First-principles data

| Formula | Space group | Theory | Remark | Result |
|---|---|---|---|---|
| C$_{11}$H$_{20}$N$_2$O$_3$ | P1, no. 1 | r²SCAN+rVV10 | - | electrons per atom (filled shells, C 2p) 2.8; band centre from the valence band top (filled shells, C 2p) -4.64 eV; electrons per atom (filled shells, H 1s) 0.7; band centre from the valence band top (filled shells, H 1s) -4.92 eV; electrons per atom (filled shells, O 2p) 4.7; band centre from the valence band top (filled shells, O 2p) -2.63 eV |
| Li$_2$Co(SO$_4$)$_2$ | P2$_1$/c, no. 14 | r²SCAN+U | - | rms displacement along one axis at 298 K (Li) 0.120 Å; rms displacement along one axis at 298 K (Co) 0.087 Å; rms displacement along one axis at 298 K (S) 0.081 Å; rms displacement along one axis at 298 K (O) 0.106 Å |
| YPt$_2$Si | Cmcm, no. 63 | r2SCAN | metallic, and in good metals electrons carry most of the heat | bulk over shear modulus 2.33; longitudinal sound speed 4.64 km/s; transverse sound speed 2.42 km/s; mean sound speed 2.71 km/s; Debye temperature 312 K; minimum lattice thermal conductivity 0.79 W/(m K) |
| MgZn$_2$Ga$_2$ | I4/mmm, no. 139 | r2SCAN | - | colour CIELAB (L*) 83; colour CIELAB (a*) 5; colour CIELAB (b*) -1; colour CIELAB (C*) 5 |